First-principles data

| Formula | Space group | Theory | Result | experiment |
|---|---|---|---|---|
| PbNi2ScO6 | R3 | r2SCAN+U | energy above the hull (EAH) 56 meV per atom; DOS(E_F) 0.18 per eV per atom; γ_bare 4.3 mJ/(mol K²); D_calc 7.01 g/cm^3; formation energy E_f calculated with spin–orbit coupling (SOC) -1.731 eV atom⁻¹ | - |
| Cu2CeSi2 | I4/mmm | r2SCAN | energy above the hull (EAH) 0.0 meV per atom; E_coh per atom 4.83 eV atom⁻¹; DOS(E_F) 0.42 per eV per atom; γ_bare 5.00 mJ/(mol K²); D_calc 6.55 g/cm^3 | Sommerfeld coefficient = 1000 mJ/(mol K²) (ThCr2Si2 type) |
| Ir4AgB3 | Pmmm | r2SCAN | energy above the hull (EAH) 30 meV per atom; E_coh per atom 6.44 eV atom⁻¹; DOS(E_F) 0.33 per eV per atom; γ_bare 6.16 mJ/(mol K²); D_calc 15.79 g/cm^3; formation energy E_f calculated with spin–orbit coupling (SOC) -0.178 eV atom⁻¹ | - |
| SnPdP | P21/c | r2SCAN | energy above the hull (EAH) 78 meV per atom; E_coh per atom 3.92 eV atom⁻¹; DOS(E_F) 0.14 per eV per atom; γ_bare 0.99 mJ/(mol K²); D_calc 7.35 g/cm^3; formation energy E_f calculated with spin–orbit coupling (SOC) -0.337 eV atom⁻¹ | - |
| Sc6GeS4 | Cmcm | r2SCAN | energy above the hull (EAH) 14 meV per atom; E_coh per atom 5.38 eV atom⁻¹; DOS(E_F) 0.48 per eV per atom; γ_bare 12.5 mJ/(mol K²); D_calc 3.79 g/cm^3 | - |
| Pd2IrLa3 | Cmmm | r2SCAN | energy above the hull (EAH) 81 meV per atom; E_coh per atom 5.29 eV atom⁻¹; DOS(E_F) 0.54 per eV per atom; γ_bare 7.56 mJ/(mol K²); D_calc 9.44 g/cm^3; formation energy E_f calculated with spin–orbit coupling (SOC) -0.756 eV atom⁻¹ | - |
| Al3NiLa3Si2 | P-62m | r2SCAN | energy above the hull (EAH) 85 meV per atom; E_coh per atom 4.69 eV atom⁻¹; DOS(E_F) 0.46 per eV per atom; γ_bare 9.72 mJ/(mol K²); D_calc 5.19 g/cm^3 | - |
| Cs4KMg3F12 | Im-3m | r2SCAN | energy above the hull (EAH) 71 meV per atom; E_coh per atom 4.14 eV atom⁻¹; DOS(E_F) 0.89 per eV per atom; γ_bare 42.0 mJ/(mol K²); D_calc 4.35 g/cm^3 | - |
| Au3Ag2Mg2 | C2/m | r2SCAN | energy above the hull (EAH) 52 meV per atom; E_coh per atom 3.11 eV atom⁻¹; DOS(E_F) 0.24 per eV per atom; γ_bare 3.92 mJ/(mol K²); D_calc 11.61 g/cm^3; formation energy E_f calculated with spin–orbit coupling (SOC) -0.335 eV atom⁻¹ | - |
| Zn2Ir3La | P6/mmm | r2SCAN | energy above the hull (EAH) 37 meV per atom; E_coh per atom 5.22 eV atom⁻¹; DOS(E_F) 0.64 per eV per atom; γ_bare 9.06 mJ/(mol K²); D_calc 13.46 g/cm^3; formation energy E_f calculated with spin–orbit coupling (SOC) -0.519 eV atom⁻¹ | - |
| Zn3Ni7 | C2/m | r2SCAN | energy above the hull (EAH) 24 meV per atom; E_coh per atom 3.83 eV atom⁻¹; DOS(E_F) 0.60 per eV per atom; γ_bare 14.2 mJ/(mol K²); D_calc 9.07 g/cm^3 | - |
| Ti13Te24 | P-1 | r2SCAN+rVV10 | energy above the hull (EAH) 5 meV per atom; E_coh per atom 4.19 eV atom⁻¹; DOS(E_F) 0.51 per eV per atom; γ_bare 44.8 mJ/(mol K²); D_calc 6.20 g/cm^3; formation energy E_f calculated with spin–orbit coupling (SOC) -0.834 eV atom⁻¹ | - |
| PdCaAs | P-6m2 | r2SCAN | energy above the hull (EAH) 0.0 meV per atom; E_coh per atom 4.08 eV atom⁻¹; DOS(E_F) 0.42 per eV per atom; γ_bare 3.00 mJ/(mol K²); D_calc 5.78 g/cm^3 | - |
| Ru3W | I4/mmm | r2SCAN | energy above the hull (EAH) 59 meV per atom; E_coh per atom 6.71 eV atom⁻¹; DOS(E_F) 0.77 per eV per atom; γ_bare 7.28 mJ/(mol K²); D_calc 14.35 g/cm^3; formation energy E_f calculated with spin–orbit coupling (SOC) 0.014 eV atom⁻¹ | - |
| Sc5Ni2Si | I4/mcm | r2SCAN | energy above the hull (EAH) 36 meV per atom; E_coh per atom 4.74 eV atom⁻¹; DOS(E_F) 0.94 per eV per atom; γ_bare 17.68 mJ/(mol K²); D_calc 4.15 g/cm^3 | - |
| InHg | R-3m | r2SCAN | energy above the hull (EAH) 0.0 meV per atom; E_coh per atom 1.45 eV atom⁻¹; DOS(E_F) 0.43 per eV per atom; γ_bare 2.02 mJ/(mol K²); D_calc 10.16 g/cm^3; formation energy E_f calculated with spin–orbit coupling (SOC) -0.043 eV atom⁻¹ | - |
| AlVZr | Imma | r2SCAN | energy above the hull (EAH) 37 meV per atom; E_coh per atom 5.01 eV atom⁻¹; DOS(E_F) 0.61 per eV per atom; γ_bare 4.32 mJ/(mol K²); D_calc 5.23 g/cm^3 | - |
| ScY4Te5 | I4/mmm | r2SCAN+rVV10 | energy above the hull (EAH) 46 meV per atom; E_coh per atom 4.90 eV atom⁻¹; DOS(E_F) 0.46 per eV per atom; γ_bare 10.8 mJ/(mol K²); D_calc 6.11 g/cm^3; formation energy E_f calculated with spin–orbit coupling (SOC) -1.480 eV atom⁻¹ | - |
| LaAu4As | F-43m | r2SCAN | energy above the hull (EAH) 145 meV per atom; E_coh per atom 3.88 eV atom⁻¹; DOS(E_F) 0.05 per eV per atom; γ_bare 0.72 mJ/(mol K²); D_calc 13.28 g/cm^3; formation energy E_f calculated with spin–orbit coupling (SOC) -0.474 eV atom⁻¹ | - |
| Ag2Au4Sn3 | C2/m | r2SCAN | energy above the hull (EAH) 88 meV per atom; E_coh per atom 3.27 eV atom⁻¹; DOS(E_F) 0.32 per eV per atom; γ_bare 6.84 mJ/(mol K²); D_calc 11.26 g/cm^3; formation energy E_f calculated with spin–orbit coupling (SOC) -0.014 eV atom⁻¹ | - |
| AlIn4Mg3 | I4/mmm | r2SCAN | energy above the hull (EAH) 59 meV per atom; E_coh per atom 2.34 eV atom⁻¹; DOS(E_F) 0.39 per eV per atom; γ_bare 7.28 mJ/(mol K²); D_calc 5.21 g/cm^3 | - |
| V7S12 | C2/m | r2SCAN+rVV10 | energy above the hull (EAH) 33 meV per atom; E_coh per atom 4.90 eV atom⁻¹; DOS(E_F) 0.32 per eV per atom; γ_bare 14.4 mJ/(mol K²); D_calc 3.89 g/cm^3 | - |
| Ca2PdIn3 | Pmm2 | r2SCAN | energy above the hull (EAH) 74 meV per atom; E_coh per atom 3.19 eV atom⁻¹; DOS(E_F) 0.40 per eV per atom; γ_bare 5.58 mJ/(mol K²); D_calc 5.84 g/cm^3 | - |
| Fe3Ti2Sc | P4/mmm | r2SCAN | energy above the hull (EAH) 107 meV per atom; E_coh per atom 4.66 eV atom⁻¹; DOS(E_F) 1.00 per eV per atom; γ_bare 14.16 mJ/(mol K²); D_calc 5.80 g/cm^3 | - |